{"formula": "tetragonal Ce₂NBr₃", "sg": "I4₁/a, #88", "xc": "r2SCAN+U", "unit-cell volume [Å³]": 2638, "number of formula units Z": 16}